Simulation summary

| Compound | Symmetry | Functional | Remark | Result |
|---|---|---|---|---|
| PbTh<sub>2</sub>ON | I-4m2 | r2SCAN meta-GGA | - | net moment per formula unit 0.00 μB |
| NaV3O7 | Pnma | r2SCAN meta-GGA | the magnetic order is undecided | magnetic moment per formula unit 2.00 μB |
| H2Si3O5 | Ama2 | r2SCAN meta-GGA | - | magnetic moment 0.00 μB per formula unit |
| titanium ruthenium phosphide (TiRuP<sub>2</sub>) | P-6m2 | r2SCAN meta-GGA | - | total spin moment per formula unit 0.00 μB |
| AgRu | P-6m2 | GGA-PBE | another spin order may be lower | total spin moment 0.51 μB per formula unit |
| Cs2TlVF6 | R-3m | r2SCAN meta-GGA | - | magnetic moment 2.0 μB/formula unit |
| P<sub>2</sub>O<sub>2</sub>F<sub>4</sub> | P2<sub>1</sub> | PBE+D3 | - | total magnetic moment 0.00 μB/formula unit |
| Mg<sub>2</sub>NiScPO<sub>3</sub> | P4/nmm | r2SCAN meta-GGA | - | magnetic moment 0.00 μB per formula unit |
| IrCoPb<sub>2</sub> intermetallic | P4/mmm | WC | another spin order may be lower | net magnetic moment 1.51 μB/formula unit |
| magnesium mercury selenide (MgHg<sub>2</sub>Se<sub>3</sub>) | Imm2 | HSE06 hybrid DFT | - | total spin moment per formula unit 0.00 μB |
| Fe5Co2Sn | I4/mmm | PBEsol+SOC | another spin order may be lower | magnetic moment 15.92 μB/formula unit |
| Co2Ni2Ga3Hg | Fmmm | PBEsol+SOC | another spin order may be lower | net magnetic moment per formula unit 1.58 μB |
| bismuth cadmium oxide (Bi<sub>2</sub>CdO<sub>4</sub>) | I4<sub>1</sub>/amd | r2SCAN meta-GGA | - | total magnetic moment 0.00 μB per formula unit |
| rubidium calcium iron chloride (RbCaFe<sub>2</sub>Cl<sub>8</sub>) | C2/m | r²SCAN+U+rVV10 | - | net magnetic moment per formula unit 9.0 μB |
| Rb<sub>3</sub>Sr<sub>5</sub>Ru<sub>4</sub>MoRe<sub>3</sub>O<sub>32</sub> | P-4 | r2SCAN meta-GGA | - | total spin moment 0.00 μB per formula unit |
| RbPt2S2 | P-6m2 | HSEsol | - | total spin moment 0.00 μB/formula unit |